DFT results

Crystal & Symmetry & Theory & Average Se-site bond length (4 nearest neighbors) [angstrom] \\
\hline
MgHgZnSe$_3$ & Cm, No. 8 & DFT-r2SCAN & 2.569 \\